SrBi3Fe3TiO12 in R3 was studied in HSE06, where its conventional cell volume (hexagonal axes, 60 atoms) equals 749.5 Å³.

calcium orthostannate in Pbam was studied in r2SCANh, where its conventional cell volume equals 181.0 Å³ and its number of formula units Z equals 2.

Within r2SCAN+D4, 2H-MoS2 in P63/mmc is found to have a conventional cell volume (Z = 2) of 110.0 Å³.

Within r2SCAN, Sr3Fe2O4Cl2 in I4/mmm is found to have a conventional cell volume (22 atoms) of 363.2 Å³.

CuAuIn4 in P4/mmm was studied in HSE06, where its conventional cell volume (6 atoms) equals 134.8 Å³.

Nb4C3 in R3m was studied in MACE-MPA-0 (machine-learned potential), where its conventional cell volume (hexagonal axes, Z = 3) equals 263.6 Å³.

MgFeIr2 in P4/mmm was studied in r2SCAN, where its conventional cell volume equals 56.36 Å³ and its number of atoms in the cell equals 4.

CaCdSn6S8 in P-42m was studied in r2SCAN, where its conventional cell volume equals 519.8 Å³, its number of atoms in the cell equals 16 and its volume per atom equals 32.49 Å³.

Within PBEsol, Zr3W2Si3 in P6_3/mcm is found to have a conventional cell volume of 266.7 Å³ and a number of atoms in the cell of 16.

Within r2SCAN, aluminum orthophosphate in C2 is found to have a conventional cell volume (72 atoms) of 1166 Å³.

CsBaSn4 in F-43m was studied in r2SCAN, where its conventional cell volume (Z = 4) equals 799.0 Å³.

Ni3Cu in I4/mmm was studied in r2SCAN, where its conventional cell volume (Z = 2) equals 85.52 Å³.

SrCo2Al9 in P6/mmm was studied in PBE, where its conventional cell volume (Z = 1) equals 211.7 Å³.

Pt2Ge in P6_3/mmc was studied in PBE, where its conventional cell volume (6 atoms) equals 95.89 Å³.

Within r2SCAN, La9Ni5O19 in Imma is found to have a conventional cell volume of 1737 Å³ and a number of formula units Z of 4.

Within PBE, lutetium tantalate in P2_1 is found to have a conventional cell volume (Z = 2) of 138.2 Å³.

Within r2SCAN+rVV10, TlTaSe3 in P6_3mc is found to have a conventional cell volume of 268.3 Å³ and a number of atoms in the cell of 10.

NaVF6 in R-3 was studied in r2SCAN, where its conventional cell volume (hexagonal axes) equals 295.7 Å³, its number of formula units Z equals 3 and its volume per atom equals 12.32 Å³.

Within r2SCAN+D3(BJ), ZrSeS4 in P2/m is found to have a conventional cell volume of 132.5 Å³ and a number of atoms in the cell of 6.

Within PET-OMAD-S (machine-learned potential), Sn3Si2GeC6 in Cm is found to have a conventional cell volume of 320.2 Å³ and a number of formula units Z of 2.

B4Sb3P in P-43m was studied in PET-OMAD-S+D3(BJ) (machine-learned potential), where its conventional cell volume (8 atoms) equals 124.6 Å³.

Within r2SCAN, Ti3Co5 in Cmmm is found to have a conventional cell volume of 201.4 Å³, a number of formula units Z of 2 and a volume per atom of 12.59 Å³.

Within PBEsol, LiTaO3 in Pnma is found to have a conventional cell volume of 203.2 Å³, a number of formula units Z of 4 and a volume per atom of 10.16 Å³.

BaLaAu2Sn2 in P-3m1 was studied in TPSS, where its conventional cell volume (6 atoms) equals 171.0 Å³.

Within MACE-MPA-0 (machine-learned potential), La3AgAu2O6 in C2/m is found to have a conventional cell volume of 473.6 Å³, a number of atoms in the cell of 24 and a volume per atom of 19.73 Å³.

Within PBEsol, LiZnIn2 in R-3m is found to have a conventional cell volume (hexagonal axes, 12 atoms) of 243.1 Å³.

Within PBEsol, B4AsPN2 in P-42m is found to have a conventional cell volume (8 atoms) of 72.17 Å³.

Ag2GaBSe4 in I-4 was studied in SevenNet-0 (machine-learned potential), where its conventional cell volume equals 360.8 Å³ and its number of formula units Z equals 2.

CdHg3Te4 in P-4m2 was studied in r2SCAN, where its conventional cell volume equals 283.7 Å³ and its number of formula units Z equals 1.

Ce3Mn2Ta2O12 in P1 was studied in PBE, where its conventional cell volume equals 255.5 Å³ and its number of atoms in the cell equals 19.

Mn2ZnGe in P4/mmm was studied in r2SCAN, where its conventional cell volume equals 56.24 Å³, its number of atoms in the cell equals 4 and its volume per atom equals 14.06 Å³.

LaGa2 in P6/mmm was studied in PET-OMat-S (machine-learned potential), where its conventional cell volume equals 72.44 Å³ and its number of formula units Z equals 1.